First-principles data

amorphous Ta38Ni26B22W14; r2SCAN (remark: a learned potential made the glass; not converged); 300 K thermopower 3.7 μV/K
Ti43Zr30Si27 amorphous alloy; r2SCAN (remark: a learned potential made the glass; not converged); 300 K thermopower 2.0 μV/K
amorphous Ta65Ni35; r2SCAN (remark: a learned potential made the glass; not converged); 300 K thermopower 0.6 μV/K
Ni63W20B17 amorphous alloy; r2SCAN (remark: a learned potential made the glass; not converged); 300 K thermopower 1.4 μV/K